DFT results

formula  symmetry  theory  result
tetragonal TiAgIr2  P4/mmm, No. 123  DFT (PBEsol)  cell volume V 58.53 Å³; number of atoms in the cell 4
orthorhombic MoPO4  Cmcm, No. 63  DFT (r2SCAN)  cell volume V (Z = 4) 277.7 Å³
monoclinic diyttrium dioxide sulfide (Y2O2S)  C2/c, No. 15  DFT (PBEsol)  volume of the conventional unit cell (Z = 4) 331.9 Å³
tetragonal ScTe4  P4/mcc, No. 124  r2SCAN+rVV10  unit cell volume (10 atoms) 311.9 Å³
rhombohedral Ta2GaC  R3m, No. 160  DFT (r2SCAN)  cell volume V (hexagonal axes) 169.6 Å³; number of atoms in the cell 12; volume per atom 14.14 Å³
Ga2AlAs3  P-3m1  rSCAN  cell volume V (6 atoms) 112.4 Å³
orthorhombic ordered InAs0.5Sb0.5  Pmn21, No. 31  DFT (PBE)  cell volume 263.7 Å³; number of atoms in the cell 8
WMoB  Fmmm  DFT (PBEsol)  conventional cell volume (24 atoms) 289.0 Å³
cubic Nb3CrC4  Pm-3m, No. 221  DFT (PBEsol)  unit cell volume 84.37 Å³; number of formula units Z 1
NbTa2C3  C2/m  r2SCAN+SOC  unit cell volume 133.8 Å³; number of atoms in the cell 12
TbTlSe2  R-3m  hybrid DFT (HSE06)  volume of the conventional unit cell (hexagonal axes) 355.2 Å³; number of formula units Z 3
tetragonal BeSnSi2As4  I-4, No. 82  DFT (PBEsol)  unit cell volume (Z = 2) 353.0 Å³; volume per atom 22.07 Å³
tetragonal SrCaCd  P4/nmm, No. 129  PET-MAD-S 1.6 (machine-learned potential)  unit cell volume (6 atoms) 222.0 Å³
orthorhombic PbCu2O3  Cmmm, No. 65  DFT (r2SCAN)  cell volume 164.3 Å³; number of formula units Z 2
rhombohedral MoAl5  R-3c, No. 167  DFT (PBEsol)  unit-cell volume (hexagonal axes) 546.4 Å³; number of formula units Z 6
cubic Ni3Ge  Fm-3m, No. 225  DFT (r2SCAN)  conventional cell volume (16 atoms) 177.2 Å³